Simulation summary

Task: estimate the r²SCAN+rVV10 result for TlAg₂RuBr₈ (P2/m, monoclinic).
Answer: distance of closest approach between atoms of different layers 3.74 angstrom